{"compound": "SrAlGeH", "space_group": "P3m1, trigonal", "method": "DFT (r2SCAN)", "unit-cell volume (Z = 1) [Å³]": 77.68, "volume per atom [Å³]": 19.42}